Computed values

When Ca3Pd intermetallic in Cmcm is calculated with r2SCAN, the Re εr at 633 nm wavelength is -8.6 and the absorptive part ε2 of the complex permittivity for 633 nm light is 6.1.
When a 2D form of InGa2V3C3Ge3 is calculated with MS2 (remark: doubtful: it includes the strain energy of another functional's geometry), the enthalpy of mixing from the two-dimensional end members InVCGe and GaVCGe of the same structure type is -9.780 meV/atom.